DFT results

compound  symmetry  case  expt.  functional  remark  result
HfAl$_{3}$ deposited on Si(100)  -  -  -  r2SCAN with HSE06 band edges  this method failed its lab check  E$_{c}$ − E$_{F}$ at the interface 0.04 eV; E$_{F}$ − E$_{v}$ at the interface 1.08 eV
BaAmO3  Imma  -  -  r²SCAN  -  absolute value of the spin moment μ$_{S}$ at the Am site (SOC included) 4.40 Bohr magnetons; net spin magnetisation including spin-orbit coupling 4.84 μB per formula unit
Hf$_{2}$PtCu$_{3}$  P4mm, no. 99  -  -  r²SCAN  -  lightness (L*) 74; color coordinate a* 0.00; CIELAB b* 1; C* 1
Ca5Rh2Bi  I4/mcm  -  -  r²SCAN  -  average net Bader charge per Ca atom 1.27 e; average net Bader charge per Rh atom -2.08 e; average net Bader charge per Bi atom -2.18 e
MgNi$_{5}$B$_{2}$  Immm, no. 71  -  -  r²SCAN  -  ΔH$_{f}$ -0.2 eV/atom
antifluorite Na$_{2}$Te  -  -  a = 7.329 Å (antifluorite)  LDA  -  unit-cell parameter a 7.112 Å
Ag$_{2}$TiCl$_{6}$  R$\bar{3}$, no. 148  on the lattice of Ag2ZrCl6  -  r2SCAN+D3(BJ)  -  average nearest-neighbor distance 2.413 Å; average distance from the Ti site to its 6 nearest neighbors 2.361 Å
Ba3BiSc2O9  P-3m1  -  -  HSE06  -  computed E$_{g}$ (one spin channel) 4.18 eV
In$_{x}$Al$_{1-x}$N (x = 0.125)/Al$_{x}$Ga$_{1-x}$N (x = 0.375) interface, pseudomorphic on GaN(0001)  -  -  -  HSE06 with spin–orbit coupling  -  barrier height for electrons going from In$_{0.125}$Al$_{0.875}$N to Al$_{0.375}$Ga$_{0.625}$N -0.228 eV; computed energy gap of In$_{0.125}$Al$_{0.875}$N 4.338 eV; computed energy gap of Al$_{0.375}$Ga$_{0.625}$N 3.881 eV
Sr2CaO3  P-3m1  -  -  r²SCAN  -  percent a-axis strain at 1% volumetric strain 0.34; per cent change in c-axis length for a unit-cell volume change of 1 per cent 0.32
Na4MgGe2Se6  C2  -  -  r²SCAN  -  rms atomic displacement of sodium per Cartesian direction at 0 K 0.077 Å; rms atomic displacement of magnesium per Cartesian direction at 0 K 0.066 Å; rms atomic displacement of germanium per Cartesian direction at 0 K 0.042 Å; rms atomic displacement of selenium per Cartesian direction at 0 K 0.047 Å
Ca$_{2}$CuGe$_{3}$  Fmmm, no. 69  -  -  r²SCAN  -  minimum copper–germanium bond distance d$_{min}$ 2.32 Å; minimum calcium–germanium bond distance d$_{min}$ 3.21 Å
crystalline TiC/amorphous Al$_{2}$O$_{3}$ interface, interfacial oxygen 4.5 nm⁻²  -  -  -  r²SCAN  a learned potential made the glass  vacuum work function of the separated metal slab 4.636 eV
F-43m InP(111)A on F-43m GaAs(111)B, fit 3  -  -  -  r2SCAN+rVV10  -  interfacial separation energy per unit area 2.41 J m⁻²; min. cross-interface atomic distance 2.39 Å; interface dipole energy -0.54 eV
Ca$_{6}$Mg$_{2}$O  Fm$\bar{3}$m, no. 225  -  -  r²SCAN  -  crystallographic density D$_{x}$ 1.89 g/cc; signed distance to the hull of all other phases (positive above) 68 meV per atom; atomisation energy per atom 2.78 eV/atom; electronic density of states at the Fermi level N(E$_{F}$) 0.87 per eV per atom
Nb$_{2}$Pd$_{8}$In  C2/m, no. 12  -  -  r²SCAN  -  ΔH$_{f}$ -0.4 eV/atom
alpha-O  C2/m  +2% uniaxial strain along [010], other dimensions held  -  PBEsol+SOC  doubtful: a reported test of magnetic order or of stability may not show what is said of it  magnetic moment 1.0 Bohr magnetons per atom
(VO)$_{2}$(SeO$_{3}$)$_{2}$·5H$_{2}$O  C2/c, no. 15  -  -  r2SCAN+U+rVV10  -  vanadium 3d occupation number per atom 3.0; occupied V 3d band center relative to the valence band maximum -3.19 eV; hydrogen 1s occupation number per atom 0.4; occupied H 1s band center relative to the valence band maximum -8.11 eV; selenium 4p occupation number per atom 2.1; occupied Se 4p band center relative to the valence band maximum -5.85 eV
MgHf$_{2}$C  R3m, no. 160  on the lattice of MgTi2C  -  r2SCAN+rVV10  -  computed E$_{gap}$ 0.0 eV
Pnma Ca2SiO4(100) on P-4m2 InGaP2(100) [zincblende (110)]  -  -  -  r2SCAN+rVV10 with HSE06 band edges  -  barrier height for holes going from Ca$_{2}$SiO$_{4}$ to InGaP$_{2}$ -2.39 eV; barrier height for electrons going from InGaP$_{2}$ to Ca$_{2}$SiO$_{4}$ 1.76 eV
Pb4Zr3TiO12  Pm  holes  -  r2SCAN with spin–orbit coupling  -  S at carrier concentration 1e+18 cm⁻³ and T = 900 K 702 μV K⁻¹; S at carrier concentration 1e+19 cm⁻³ and T = 900 K 504 μV K⁻¹; S at carrier concentration 1e+20 cm⁻³ and T = 900 K 310 μV K⁻¹; S at carrier concentration 1e+21 cm⁻³ and T = 900 K 140 μV K⁻¹
GaCl$_{2}$I  C2/m, no. 12  at 4.5 GPa  -  PET-OMat-S+D3(BJ) (machine-learned potential)  -  lowest optical-branch frequency at the BZ center (negative for an imaginary mode) -26.72 cm^-1
åkermanite (Ca$_{2}$MgSi$_{2}$O$_{7}$)  -  -  a = 7.843, c = 5.01 Å (melilite, 298 K, X-ray diffraction)  B3LYP  -  unit-cell parameter a 7.878 Å; lattice parameter c 5.043 Å
TiTa6Ru5  Cmmm  -  -  r²SCAN  -  minimum titanium–tantalum bond distance d$_{min}$ 2.71 Å; minimum tantalum–ruthenium bond distance d$_{min}$ 2.72 Å
tarbuttite (Zn$_{2}$(PO$_{4}$)(OH))  -  -  -  r²SCAN  -  binding energy E$_{b}$ of the Frohlich hole polaron 404 meV; Fröhlich binding energy for electrons 133 meV
L12 Ni$_{3}$Ge  -  neutral Ni vacancy ($\mathrm{V_{Ni}}$), Ni-rich  -  r²SCAN  -  E$_{f}$ 1.2 eV
Cs5I4Cl  Immm  -  -  HSE06  -  computed E$_{gap}$ 5.0 eV
Cs3PmAc2Se6  C2/m  -  -  r2SCAN+rVV10  -  electron effective mass for density of states calculations 1.2 m_0; conduction-band effective DOS at 300 K 3.2e+19 cm⁻³; ΔE to next CB 0.36 eV; hole mass 1.2 m_0; DOS effective mass m*$_{DOS}$ (holes) 2.3 m_0; effective density of states in the valence band at 300 K 8.5e+19 cm⁻³
Zr2FePtSb2  I-42d  -  -  r2SCAN with spin–orbit coupling  The undoped crystal's own electrons and holes change the coefficient by 10 μV/K or more up to 10¹⁸ per cm³ at 900 K, and the second set's often at heavier doping and lower temperature too. Those values hang on the gap, and on giving electrons and holes the same relaxation time. HSE06 gives these bands a gap of 1.54 eV  S$_{undoped}$(600 K) 109 μV K⁻¹; S$_{undoped}$(900 K) 32 μV K⁻¹
Pb$_{3}$BiTe$_{2}$  P$\bar{3}$m1, no. 164  -  -  r2SCAN+rVV10, for the best-conducting or the mean polarisation  above a zero of ε1 at 0.94 eV that is too damped to count  ħω_p of the lowest plasmon (most conductive polarisation or polarisation average) 5.46 eV
PSe  C2/m, no. 12  -  -  r2SCAN+rVV10  -  EFG V$_{zz}$ (P) -9.81 ×10²¹ V/m²; EFG asymmetry parameter η at the P site 0.37; EFG V$_{zz}$ (Se) -47.2 ×10²¹ V/m²; EFG asymmetry parameter η at the Se site 0.32
Ti$_{3}$Ag$_{4}$  I4/mmm, no. 139  -  -  r²SCAN  -  cell volume per atom 17 A^3/atom